Y₅Co₂O₁₂ in P1; r²SCAN+U; vib. entropy (50 K): 13 J/(mol K); vib. entropy (100 K): 65 J/(mol K); vib. entropy (200 K): 201 J/(mol K); vib. entropy (298 K): 332 J/(mol K); vib. entropy (600 K): 618 J/(mol K); vib. entropy (1000 K): 849 J/(mol K)
A-type lutetium sesquioxide (Lu2O3) in P3̄m1; DFT (r2SCAN); vib. entropy (50 K): 11.5 J/(mol K); vib. entropy (100 K): 36.5 J/(mol K); vib. entropy (200 K): 82.0 J/(mol K); vib. entropy (298 K): 119.0 J/(mol K); vib. entropy (600 K): 196.0 J/(mol K); vib. entropy (1000 K): 257.5 J/(mol K) [experiment: Lu2O3 (cubic, Ia-3): standard entropy 110 J/(mol K) (298 K)]
CaMn7O12 in Im-3; r²SCAN+U; vib. entropy (50 K): 16 J/(mol K); vib. entropy (100 K): 76 J/(mol K); vib. entropy (200 K): 232 J/(mol K); vib. entropy (298 K): 372 J/(mol K); vib. entropy (600 K): 676 J/(mol K); vib. entropy (1000 K): 922 J/(mol K)
AuBe5-type ZrNi₅ in F4̄3m; DFT (r2SCAN); vib. entropy (50 K): 12.0 J/(mol K); vib. entropy (100 K): 52.8 J/(mol K); vib. entropy (200 K): 127.8 J/(mol K); vib. entropy (298 K): 180.6 J/(mol K); vib. entropy (600 K): 280.8 J/(mol K); vib. entropy (1000 K): 356.4 J/(mol K)
Zr₆FeGa₂ in P6̄2m; DFT (r2SCAN); vib. entropy (50 K): 33.3 J/(mol K); vib. entropy (100 K): 114.3 J/(mol K); vib. entropy (200 K): 243.0 J/(mol K); vib. entropy (298 K): 326.7 J/(mol K); vib. entropy (600 K): 480.6 J/(mol K); vib. entropy (1000 K): 594.0 J/(mol K)
WMo₃Se₂S₆ in P6̄m2; r²SCAN+rVV10; vib. entropy (50 K): 17 J/(mol K); vib. entropy (100 K): 66 J/(mol K); vib. entropy (200 K): 181 J/(mol K); vib. entropy (298 K): 277 J/(mol K); vib. entropy (600 K): 469 J/(mol K); vib. entropy (1000 K): 618 J/(mol K)
ZnPSeS₂ in C2/m; r²SCAN+rVV10; vib. entropy (50 K): 18.5 J/(mol K); vib. entropy (100 K): 53.0 J/(mol K); vib. entropy (200 K): 110.5 J/(mol K); vib. entropy (298 K): 152.0 J/(mol K); vib. entropy (600 K): 233.0 J/(mol K); vib. entropy (1000 K): 295.5 J/(mol K)
Ag2HgGeTe2S2 in C2; r²SCAN+rVV10; vib. entropy (50 K): 87.2 J/(mol K); vib. entropy (100 K): 169.6 J/(mol K); vib. entropy (200 K): 282.4 J/(mol K); vib. entropy (298 K): 356.0 J/(mol K); vib. entropy (600 K): 492.0 J/(mol K); vib. entropy (1000 K): 592.8 J/(mol K)
AgNb₂F₁₂ in P1̄; r²SCAN+rVV10; vib. entropy (50 K): 56 J/(mol K); vib. entropy (100 K): 146 J/(mol K); vib. entropy (200 K): 298 J/(mol K); vib. entropy (298 K): 412 J/(mol K); vib. entropy (600 K): 646 J/(mol K); vib. entropy (1000 K): 830 J/(mol K)
Sr₆GeO₈ in Fm3̄m; DFT (r2SCAN); vib. entropy (50 K): 27 J/(mol K); vib. entropy (100 K): 100 J/(mol K); vib. entropy (200 K): 253 J/(mol K); vib. entropy (298 K): 374 J/(mol K); vib. entropy (600 K): 615 J/(mol K); vib. entropy (1000 K): 801 J/(mol K)
RbO3 in P21/c; DFT (r2SCAN); vib. entropy (50 K): 22.0 J/(mol K); vib. entropy (100 K): 56.8 J/(mol K); vib. entropy (200 K): 103.2 J/(mol K); vib. entropy (298 K): 134.0 J/(mol K); vib. entropy (600 K): 194.4 J/(mol K); vib. entropy (1000 K): 242.8 J/(mol K)
CrGeVO₆ in P4₂nm; r²SCAN+U; vib. entropy (50 K): 3.6 J/(mol K); vib. entropy (100 K): 20.7 J/(mol K); vib. entropy (200 K): 74.7 J/(mol K); vib. entropy (298 K): 130.5 J/(mol K); vib. entropy (600 K): 259.2 J/(mol K); vib. entropy (1000 K): 367.2 J/(mol K)